First-principles data

Formula; Space group; Method; Remark; Result
cadmium(II) telluride; -; bond-order (force field); -; "unit cell volume 272.7 Å³; number of formula units Z 4"
K2LiYI6; R3; DFT-r2SCAN; -; "conventional cell volume (hexagonal axes) 1237 Å³; number of atoms in the cell 30"
Al4PAsSb2; Amm2; WC; -; "volume of the conventional unit cell (16 atoms) 408.2 Å³; volume per atom 25.51 Å³"
VWGeSi3; Amm2; DFT-PBEsol; -; "cell volume V (12 atoms) 160.9 Å³; volume per atom 13.41 Å³"
C6H6AlIO2; P-1; HSE06+D3; -; cell volume (Z = 2) 397.9 Å³
TiNb3; P4/mmm; PET-OMAD-S (machine-learned potential); -; "unit-cell volume (4 atoms) 68.70 Å³; volume per atom 17.18 Å³"
Rb4Pm3TmS8; R-3m; r2SCAN+rVV10; -; "unit-cell volume (hexagonal axes) 1342 Å³; number of formula units Z 3"
Hf2SiO; P63/mmc; DFT-PBEsol; -; "conventional cell volume (Z = 2) 114.2 Å³; volume per atom 14.28 Å³"
InAlTe3; P21/m; DFT (LDA); -; "cell volume V 328.2 Å³; number of atoms in the cell 10"
K2NaAlAs2; Ibam; CHGNet 0.3.0 (machine-learned potential); -; "unit cell volume 704.8 Å³; number of formula units Z 4"
Cs2SnCl3Br; I4mm; WC; -; "cell volume V 516.7 Å³; number of formula units Z 2"
rock-salt PbSe; Fm-3m; RPBE; -; conventional cell volume (Z = 4) 248.3 Å³
MgS; P63mc; LAK; -; "cell volume 362.6 Å³; number of atoms in the cell 16; volume per atom 22.66 Å³"
Hf4C2SbTe; P-6m2; DFT-r2SCAN; -; "unit-cell volume 139.7 Å³; number of atoms in the cell 8"
SrTeSe2; P4mm; DFT-HSE06; -; "unit cell volume 117.2 Å³; number of formula units Z 1"
Pd; Fm-3m; MACE-MPA-0 (machine-learned potential); -; unit cell volume (4 atoms) 62.08 Å³
Hf4AgPd3Cu4; I4mm; MACE-MPA-0 (machine-learned potential); -; "cell volume (24 atoms) 396.0 Å³; volume per atom 16.50 Å³"
Ti4CdAg; P4/mmm; MACE-MPA-0 (machine-learned potential); -; volume of the unit cell (6 atoms) 106.6 Å³
V11Ni; Immm; PET-OMat-S (machine-learned potential); -; cell volume (Z = 2) 316.5 Å³
OsO2; P21/c; DFT-r2SCAN; -; unit-cell volume (12 atoms) 126.1 Å³
YRu2Sb2; I4/mmm; HSEsol; -; "unit cell volume 201.8 Å³; number of formula units Z 2; volume per atom 20.18 Å³"
Cs2LiNiI6; P-3m1; r2SCAN+U+rVV10; -; "unit cell volume (10 atoms) 371.1 Å³; volume per atom 37.11 Å³"
Au2NiSn; P4/nmm; DFT-r2SCAN; -; "conventional cell volume (8 atoms) 133.5 Å³; volume per atom 16.69 Å³"
VMoN2; R-3m; SevenNet-l3i5 (machine-learned potential); doubtful: it relaxed to a cell whose proportions differ from the given one's by over 8%; "cell volume V (hexagonal axes) 115.2 Å³; number of formula units Z 3"
Ta3Pt4; I4/mmm; r2SCAN-L; -; "volume of the unit cell 234.2 Å³; number of atoms in the cell 14"
SiC2As4; Pn-3m; r2SCAN+SOC; -; "volume of the unit cell 978.9 Å³; number of atoms in the cell 14"
SrHf12S8; P2/m; DFT-r2SCAN; -; cell volume V (21 atoms) 438.5 Å³
Hf3Co3GeSi2; P-6; DFT-r2SCAN; -; "unit-cell volume 129.3 Å³; number of formula units Z 1"
anti-ThCr2Si2-type La2BiO2; -; DFT-r2SCAN; -; "cell volume V 235.8 Å³; number of formula units Z 2; volume per atom 23.58 Å³"
GeSe; P3m1; DFT (LDA); doubtful: it relaxed to a cell whose proportions differ from the given one's by over 8%; "unit-cell volume 46.24 Å³; number of formula units Z 1; volume per atom 23.12 Å³"
Hf6InSn; Pm-3; DFT-r2SCAN; -; "volume of the conventional unit cell 173.0 Å³; number of formula units Z 1; volume per atom 21.63 Å³"
Ti6NiC4; C2/m; DFT-r2SCAN; -; unit cell volume (Z = 2) 269.5 Å³